Calculated properties

With HSE06 hybrid DFT, we obtain for Ba2LaBiO6 (C2/m) a calculated least direct gap of 3.88 eV, a density of 7.07 g/cm³ and an energy above competing phases of -55 meV/atom. In experiments on it, the optical gap is 1.77 eV (monoclinic double perovskite, powder, diffuse reflectance).
Calculations on Lu_Zr in MgO3Zr (R3c, #161) with r²SCAN, against HSE06's band edges yield a defect's acceptor level, above the valence-band top of 1.30 eV.
With r2SCAN meta-GGA, we obtain for the (Al_Y–F_O) defect complex in bixbyite O3Y2 a binding energy (positive if they attract) (Al_Y(+1) + F_O(+1) → Al_Y–F_O(+2)) of 0.29 eV, a binding energy (positive if they attract) (Al_Y(0) + F_O(+1) → Al_Y–F_O(+1)) of 0.53 eV, a binding energy (positive if they attract) (Al_Y(0) + F_O(0) → Al_Y–F_O(0)) of 0.63 eV and a binding energy (positive if they attract) (Al_Y(0) + F_O(-1) → Al_Y–F_O(-1)) of 0.55 eV.
With r2SCAN meta-GGA, we obtain for La4RuSi (C2/c, #15) an elastic constant (C46) of 1.7 GPa.